Calculated properties

Within DFT (r2SCAN), RhLiO2 (Fd-3m) is found to have an energy above the convex hull of 8 meV atom⁻¹, a cohesive energy of 4.59 eV per atom and a calculated density of 6.18 g/cc.

MgMn2P2O8 (P1) was studied in r2SCAN+U, where its energy above the convex hull equals 36 meV atom⁻¹ and its calculated density equals 3.27 g/cc.